Calculated properties

Within r2SCAN+U+rVV10, CrTl2RbBr6 (R-3) is found to have an energy above hull of 54 meV/atom, a density of 5.08 g/cm³ and a formation energy with spin-orbit coupling of -1.110 eV/atom.